NbFe4Ga (F-43m) | HSE06 | computed band gap E_g: 0.0 eV
YAH (YAlO3), on the r2SCAN structure | HSE06 with spin-orbit coupling | computed band gap E_g: 5.3 eV
BeZn2SeTe2 (Imm2, No. 44) | r²SCAN | computed band gap E_g: 2.1 eV
BaO2 (Cmcm) | HSE06 (remark: doubtful: it relaxed to a cell whose proportions differ from the given one's by over 8%) | computed band gap E_g: 4.1 eV
Hg5Cu3 intermetallic (P4/mmm, No. 123) | LDA (remark: doubtful: it relaxed to a cell whose proportions differ from the given one's by over 8%) | computed band gap E_g: 0.0 eV
nickel iron chloride NiFeCl6 (C2/m, No. 12) | HSE06 | computed band gap E_g: 1.1 eV
CoSbO2Br (P2_1/m, No. 11) | HSE06 | computed band gap E_g: 3.3 eV
GaBAs2 (I-42d) | HSE06 | computed band gap E_g: 1.5 eV
barium cobalt fluoride BaCoF4 (Cmc2_1, No. 36) | r2SCAN+D3 | computed band gap E_g: 1.9 eV
MgYZn4 intermetallic (Immm, No. 71) | HSE06 | computed band gap E_g: 0.0 eV
BaPt2Zn4 intermetallic, (100) slab, about 8 Å thick (on the ordered crystal's own axes), with Ga for the outermost Zn | GAM | computed band gap E_g: 0.0 eV
cesium barium rhenium oxide CsBa2ReO6 (P2_1/c, No. 14) | HSE06 | computed band gap E_g: 3.5 eV
Ti4PdCu intermetallic (I422, No. 97) | r²SCAN | computed band gap E_g: 0.0 eV
15R-ZnS, +3.6% uniaxial strain along [11-20], other dimensions held | HSE06 | computed band gap E_g: 3.2 eV [expt.: unstrained ZnS (β, F-43m): band gap = 3.66 eV]
α-TeO2 (P4_12_12, No. 92), on the r2SCAN structure | QSGW with the vertex | computed band gap E_g: 5.2 eV [expt.: optical gap = 3.75 eV (α)]
zinc-blende CdSe (F-43m, No. 216) | HSE06 | computed band gap E_g: 1.2 eV [expt.: band gap = 1.7 eV (sphalerite, 300 K, direct)]